DFT results

[r²SCAN] Ag4Zn2Sn [I4/mmm]: mean imaginary dielectric constant ε₂ due to interband transitions at wavelengths of 800 to 2500 nm = 57
[r²SCAN] Y3Mg3PdSi2 [P-62m]: mean imaginary dielectric constant ε₂ due to interband transitions at wavelengths of 800 to 2500 nm = 24
[r²SCAN] Sr2AgAl3Ge4 [P-4m2]: mean imaginary dielectric constant ε₂ due to interband transitions at wavelengths of 800 to 2500 nm = 17
[r²SCAN] Ti3C2O [C2/m]: mean imaginary dielectric constant ε₂ due to interband transitions at wavelengths of 800 to 2500 nm = 25